r2SCAN+SOC run on AgCuHgSiS₄ [I-4, #82], electron transport (remark: The undoped crystal's own electrons and holes change the coefficient by 10 μV/K or more up to 10¹⁸ per cm³ at 900 K, and the second set's often at heavier doping and lower temperature too. Those values hang on the gap, and on giving electrons and holes the same relaxation time. r2SCAN usually makes a gap too narrow. HSE06 gives these bands a gap of 1.45 eV) finished: Seebeck coefficient at 900 K and a carrier concentration of 1e+18 cm⁻³ = -282 uV/K, Seebeck coefficient at 900 K and a carrier concentration of 1e+19 cm⁻³ = -258 uV/K, Seebeck coefficient at 900 K and a carrier concentration of 1e+20 cm⁻³ = -144 uV/K
r2SCAN+SOC run on ordered Sn₀.₈Ge₀.₂Se [I4, #79], electron transport (remark: The undoped crystal's own electrons and holes change the coefficient by 10 μV/K or more up to 10¹⁹ per cm³ at 600 K and up to 10²⁰ at 900 K, and the second set's often at heavier doping and lower temperature too. Those values hang on the gap, and on giving electrons and holes the same relaxation time. r2SCAN usually makes a gap too narrow. HSE06 gives these bands a gap of 0.34 eV) finished: Seebeck coefficient at 900 K and a carrier concentration of 1e+18 cm⁻³ = -8 uV/K, Seebeck coefficient at 900 K and a carrier concentration of 1e+19 cm⁻³ = -79 uV/K, Seebeck coefficient at 900 K and a carrier concentration of 1e+20 cm⁻³ = -194 uV/K, Seebeck coefficient at 900 K and a carrier concentration of 1e+21 cm⁻³ = -89 uV/K
HSE06+SOC run on BiNbO4 [C2/c], electrons finished: Seebeck coefficient at 900 K and a carrier concentration of 1e+18 cm⁻³ = -806 uV/K, Seebeck coefficient at 900 K and a carrier concentration of 1e+19 cm⁻³ = -608 uV/K, Seebeck coefficient at 900 K and a carrier concentration of 1e+20 cm⁻³ = -410 uV/K, Seebeck coefficient at 900 K and a carrier concentration of 1e+21 cm⁻³ = -218 uV/K
r2SCAN+SOC run on ordered Mg₀.₁₂₅Zn₀.₈₇₅O [Cm, #8], electron transport finished: Seebeck coefficient at 900 K and a carrier concentration of 1e+18 cm⁻³ = -451 uV/K, Seebeck coefficient at 900 K and a carrier concentration of 1e+19 cm⁻³ = -258 uV/K, Seebeck coefficient at 900 K and a carrier concentration of 1e+20 cm⁻³ = -100 uV/K
HSE06+SOC run on Tl2CS3 [C2/c], electrons finished: Seebeck coefficient at 900 K and a carrier concentration of 1e+18 cm⁻³ = -706 uV/K, Seebeck coefficient at 900 K and a carrier concentration of 1e+19 cm⁻³ = -508 uV/K, Seebeck coefficient at 900 K and a carrier concentration of 1e+20 cm⁻³ = -312 uV/K, Seebeck coefficient at 900 K and a carrier concentration of 1e+21 cm⁻³ = -128 uV/K
HSE06+SOC run on SrZnSi [P6₃/mmc, #194], valence-band holes finished: Seebeck coefficient at 900 K and a carrier concentration of 1e+18 cm⁻³ = 1 uV/K, Seebeck coefficient at 900 K and a carrier concentration of 1e+20 cm⁻³ = 12 uV/K, Seebeck coefficient at 900 K and a carrier concentration of 1e+21 cm⁻³ = 47 uV/K
r2SCAN+SOC run on orthorhombic Ca₂Si, electron transport (remark: The undoped crystal's own electrons and holes change the coefficient by 10 μV/K or more up to 10¹⁸ per cm³ at 600 K and up to 10¹⁹ at 900 K, and the second set's often at heavier doping and lower temperature too. Those values hang on the gap, and on giving electrons and holes the same relaxation time. r2SCAN usually makes a gap too narrow. HSE06 gives these bands a gap of 0.71 eV) finished: Seebeck coefficient at 900 K and a carrier concentration of 1e+18 cm⁻³ = -232 uV/K, Seebeck coefficient at 900 K and a carrier concentration of 1e+19 cm⁻³ = -356 uV/K, Seebeck coefficient at 900 K and a carrier concentration of 1e+20 cm⁻³ = -224 uV/K, Seebeck coefficient at 900 K and a carrier concentration of 1e+21 cm⁻³ = -106 uV/K
HSE06+SOC run on Y2GeO5 [P21/c], electrons finished: Seebeck coefficient at 900 K and a carrier concentration of 1e+18 cm⁻³ = -544 uV/K, Seebeck coefficient at 900 K and a carrier concentration of 1e+19 cm⁻³ = -347 uV/K, Seebeck coefficient at 900 K and a carrier concentration of 1e+20 cm⁻³ = -164 uV/K